## YTa₃S₆ in P6₃22, #182
r2SCAN+rVV10 results
cell volume V (Z = 2): 395.6 Å³
volume per atom: 19.78 Å³